Computed values

ammineite (Cu(NH$_{3}$)$_{2}$Cl$_{2}$) by r²SCAN+U+rVV10 => N quadrupolar coupling constant C$_{Q}$ (absolute value) 2.06 MHz, highest N NQR frequency 1.55 MHz
trigonal Cd$_{2}$Al$_{2}$Se$_{5}$ (P-3m1, trigonal) by r²SCAN+D3(BJ) => theoretical band gap 1.08 eV
monoclinic ScPSe$_{4}$ (C2/m, monoclinic) by r²SCAN+rVV10 => m$_{n}$* at 5° to the bc-plane normal 0.50 m_0, electron effective mass m$_{e}$* along the b direction 0.52 m_0, electron effective mass in a direction tilted 5 degrees from the c axis 3.9 m_0
PbFe2(P2O7)2 (P-1) by r²SCAN+U => ΔE$_{f}$ -2.26 eV atom⁻¹
monoclinic Sr$_{2}$AuO$_{3}$ (C2/m, monoclinic) by r²SCAN => theoretical Kane energy parameter of the lowest vertical band-to-band transition 2.83 eV
tetragonal Sr$_{2}$AgCuSe$_{2}$F$_{2}$ (P-4m2, tetragonal), p-type transport by HSE06 with spin–orbit coupling => thermopower S with 1e+18 carriers/cm³ at 300 K 539 uV/K, thermopower S with 1e+19 carriers/cm³ at 300 K 343 uV/K, thermopower S with 1e+20 carriers/cm³ at 300 K 162 uV/K, thermopower S with 1e+21 carriers/cm³ at 300 K 63 uV/K
monoclinic ordered Bi$_{2}$Te$_{0.5}$S$_{2.5}$ (C2/m, monoclinic), electron carriers by HSE06 with spin–orbit coupling => thermopower S with 1e+18 carriers/cm³ at 600 K -254 uV/K, thermopower S with 1e+19 carriers/cm³ at 600 K -281 uV/K, thermopower S with 1e+20 carriers/cm³ at 600 K -116 uV/K
tetragonal Co$_{4}$PtNi$_{4}$ (I4/mmm, tetragonal), (110) face, 5.3 Å film by PBEsol+DMFT => largest paramagnetic-state d-shell local moment at long times 1.766 μB, largest unscreened (instantaneous) d-shell local moment 1.927 μB
monoclinic Rb$_{2}$TeSe$_{4}$ (C2/m, monoclinic) by r²SCAN+rVV10 => single-crystal elastic constant C44 10.1 GPa, single-crystal elastic constant C55 14.4 GPa, single-crystal elastic constant C66 17.8 GPa, single-crystal elastic constant C15 -6.6 GPa, single-crystal elastic constant C25 -5.4 GPa, single-crystal elastic constant C35 -2.5 GPa
tetragonal ZrRuPt$_{2}$ (P4/mmm, tetragonal) by r²SCAN => 400–700 nm absorption cross section per volume of a sphere in water in the small-particle limit 8.2 μm²/μm³, 700–1350 nm absorption cross section per volume of a sphere in water in the small-particle limit 4.7 μm²/μm³
monoclinic Ni$_{3}$SnSe$_{2}$S$_{2}$ (C2, monoclinic) by r²SCAN => S quadrupolar coupling constant C$_{Q}$ (absolute value) 15.3 MHz, highest S NQR frequency 7.70 MHz
rhombohedral Bi$_{6}$WO$_{12}$ (R-3, rhombohedral) by r²SCAN+rVV10 => Bi RMS displacement per axis at 298 K 0.083 Å, W RMS displacement per axis at 298 K 0.072 Å, O RMS displacement per axis at 298 K 0.109 Å
monoclinic Co$_{4}$Pd$_{5}$Ni (P2/m, monoclinic) by EAM (force field) => Hill shear modulus 60.52 GPa, Young's modulus (Voigt–Reuss–Hill average) 163.7 GPa, polycrystalline Poisson's ratio ν (Hill average) 0.352, polycrystalline longitudinal sound velocity 5.046 km/s, transverse sound velocity v$_{t}$ of the polycrystalline aggregate 2.410 km/s, Debye temperature (elastic) 341.7 K
triclinic C$_{16}$H$_{24}$CoN$_{2}$O$_{14}$S$_{2}$ (P-1, triclinic) by r²SCAN+rVV10 => theoretical band gap 1.06 eV
hexagonal Co$_{2}$Ta$_{9}$S$_{6}$ (P-62m, hexagonal) by r²SCAN => theoretical band gap with SOC 0.00 eV
monoclinic Zr$_{2}$PbGeS$_{6}$Se$_{2}$ (Cm, monoclinic), -0.5% biaxial strain in the (100) plane by PET-MAD-S 1.6+D3(BJ) (machine-learned potential) => lowest optical-branch frequency at the BZ center (negative for an imaginary mode) 32.13 cm⁻¹